Task: estimate the derived from the RPA on a second structure type (on r²SCAN's orbitals) result for tetragonal ZrAuTl [P4/nmm].
Answer: absolute RPA energy difference from the ZrBeSi-type form 37 meV per atom